HISS predicts that the barium copper selenide Ba2CuSe3 [#71] has a conventional cell volume of 361.2 Å³ and a number of formula units Z of 2. DFT-LDA predicts that the zinc gallium telluride Zn2Ga2Te5 [#164] has a conventional cell volume (9 atoms) of 214.1 Å³. r2SCAN meta-GGA predicts that the rubidium yttrium fluoride Rb3YF6 [#139] has a unit-cell volume (Z = 2) of 469.8 Å³ and a volume per atom of 23.49 Å³. r2SCAN+rVV10 gives Mg2TeS [#122] a cell volume of 438.4 Å³ and a number of atoms in the cell of 16. HSEsol predicts that Rb2AgTaS4 [Fddd] has a unit cell volume of 1873 Å³ and a number of formula units Z of 8. PET-OMAD-S (machine-learned potential) predicts that the barium gold indium germanide BaAuIn2Ge [#107] has a unit-cell volume of 251.1 Å³ and a number of atoms in the cell of 10. GFN1-xTB (tight binding) gives B2NP [#187] (remark: doubtful: it relaxed to a cell whose proportions differ from the given one's by over 8%) a conventional cell volume of 46.96 Å³ and a number of atoms in the cell of 4. r2SCAN meta-GGA predicts that Gd12Ta3NbO28 [C2/m] has a conventional cell volume of 1190 Å³, a number of formula units Z of 2 and a volume per atom of 13.52 Å³. DFT (PBEsol) predicts that SbAsO4 [#88] has a unit cell volume (24 atoms) of 289.7 Å³. r2SCAN meta-GGA gives the sodium gallium selenide NaGaSe2 [#122] a unit cell volume (16 atoms) of 422.6 Å³. r2SCAN+rVV10 gives thiospinel CuRh2S4 a conventional cell volume (Z = 8) of 931.8 Å³. r2SCAN meta-GGA gives Mg2MnPd3 [P-3m1] (remark: not the ground state) a volume of the conventional unit cell of 185.4 Å³, a number of formula units Z of 2 and a volume per atom of 15.45 Å³. r2SCAN meta-GGA predicts that CsRbCaBr2Cl2 [#63] has a unit cell volume of 1025 Å³ and a number of atoms in the cell of 28. CHGNet 0.3.0 (machine-learned potential) gives Li2CrBr4 [C2/m] a unit cell volume (Z = 2) of 340.4 Å³. MACE-MPA-0+D3(BJ) (machine-learned potential) predicts that the potassium thallium oxide KTlO [#166] has a cell volume (hexagonal axes, 18 atoms) of 413.8 Å³. SevenNet-0 (machine-learned potential) gives In2AlP2As [#156] a volume of the conventional unit cell of 152.7 Å³ and a number of formula units Z of 1.